According to PBE+D3(BJ), ZrGeS3Se (P3m1) has a unit cell volume of 126.9 Å³ and a number of atoms in the cell of 6.